Task: estimate the r²SCAN result for Sc2Ru5AlB2 (space group P4/mbm, tetragonal).
Answer: Sc 3d contribution to N(E_F) in states per eV per Sc atom 0.45, Ru 4d contribution to N(E_F) in states per eV per Ru atom 1.14, Al 3p contribution to N(E_F) in states per eV per Al atom 0.26 and B 2p contribution to N(E_F) in states per eV per B atom 0.19

Q: What does r2SCAN + spin-orbit coupling give for MgCoCrS4 (space group Imma)?
A: The MCA constant is 0.067 MJ/m³ and the magnetocrystalline anisotropy energy is 0.052 meV per magnetic atom.

Task: estimate the r2SCAN+rVV10 with HSE06 band edges result for cubic SrMg(110)/cubic BaS(100) (remark: this method failed a lab check: a barrier's change between two metals on one substrate).
Answer: Schottky barrier height for electrons 0.171 eV and Schottky barrier height for holes 2.89 eV

Q: What does r2SCAN+rVV10 with HSE06 band edges give for body-centered cubic Ta(110)/orthorhombic LaLuO3(100) (remark: this method failed a lab check: a barrier's change between two metals on one substrate)?
A: The Schottky barrier height for electrons is 1.91 eV and the Schottky barrier height for holes is 4.65 eV.

Task: estimate the r2SCAN with HSE06 band edges result for a Ga-on-N antisite in Ga7BN8 (space group Cm, monoclinic) (site 4b, x/a = 0.08, y/b = 0.28, z/c = 0.53) (remark: further charges may be stable).
Answer: photoluminescence linewidth at 300 K for recombination of a valence-band hole with the defect in charge state +1 0.54 eV

Task: estimate the GGA-PBEsol result for SrY2S3 (space group P-3m1, trigonal) (P-3m1 atomic arrangement with 17% mixed pairs).
Answer: D(E) averaged from about 0.4 eV below to about 0.4 eV above E_F 0.330 states/eV per atom and E − E(P-3m1 order, 33% unlike pairs) 7.454 meV per atom

Task: estimate the r2SCAN+U result for K2CuUCl8 (space group P2/m, monoclinic).
Answer: mean K Bader volume 22.5 Å³, mean Cu Bader volume 18.9 Å³, mean U Bader volume 17.7 Å³ and mean Cl Bader volume 35.0 Å³

Task: estimate the r²SCAN result for La3NiPt2 (space group Pnma, orthorhombic).
Answer: density of states at the Fermi energy 0.69 per eV per atom